Calculated properties

| Compound | Space group | System | Method | Remark | Result |
|---|---|---|---|---|---|
| CdFe2F6 | P42/mnm | temperature: 300, grain: 50 | r2SCAN+U | without scattering by spins | maximum directional κ_L at 300 K from the r2SCAN+U phonon Boltzmann transport equation 3.69 W m⁻¹ K⁻¹; average lattice thermal conductivity of the isotopically pure crystal at 300 K (BTE, r2SCAN+U) 3.39 W m⁻¹ K⁻¹; lattice thermal conductivity along the a axis at 300 K from the Boltzmann transport equation with r2SCAN+U 3.22 W m⁻¹ K⁻¹; b-axis κ_L at 300 K from the phonon BTE with r2SCAN+U 3.22 W m⁻¹ K⁻¹; c-axis lattice thermal conductivity at 300 K from the Boltzmann transport equation with r2SCAN+U 3.69 W m⁻¹ K⁻¹ |
| Ca6SO2F6 | P-31m | - | HSE06+D3(BJ) | - | cell volume per atom 14 A^3/atom |
| RbNaCeS3 | P2_1/m | - | r2SCAN + spin-orbit coupling | - | hole-band spin splitting 0.00 meV; linear spin-splitting coefficient for holes 0.00 eV Å; SOC-induced conduction-band spin splitting 0.00 meV; conduction band spin splitting parameter α_c 0.00 eV Å |
| LaSnS | P4/nmm | - | r2SCAN+rVV10 | - | bulk modulus K 71 GPa |